LDA predicts that orthorhombic diantimony triselenide (Pnma) has a unit cell volume of 522.8 Å³ and a number of formula units Z of 4.
r2SCAN gives Ca2Ga2O5 (calcium gallium oxide) (Ima2) a cell volume of 434.5 Å³, a number of formula units Z of 4 and a volume per atom of 12.07 Å³.
r2SCAN predicts that Co2Cu3AgAl4 intermetallic (Amm2) has a volume of the conventional unit cell (20 atoms) of 272.6 Å³.
PET-OMat-S+D3(BJ) (machine-learned potential) predicts that Rh4Bi4SeS3 (R3) has a cell volume (hexagonal axes) of 709.1 Å³ and a number of atoms in the cell of 36.
PBEsol gives NbVBr6 (niobium vanadium bromide) (I4/mmm) a volume of the conventional unit cell (Z = 2) of 524.0 Å³.
PET-OMAD-S (machine-learned potential) gives AgW2O6 (Fm-3m) a unit-cell volume (36 atoms) of 456.6 Å³.
r2SCAN gives Ca2YAu3 intermetallic (Cmmm) a unit cell volume of 279.4 Å³, a number of atoms in the cell of 12 and a volume per atom of 23.28 Å³.
HSE06 gives Mg2SiGeP2As2 (C2) a volume of the conventional unit cell of 361.5 Å³, a number of atoms in the cell of 16 and a volume per atom of 22.59 Å³.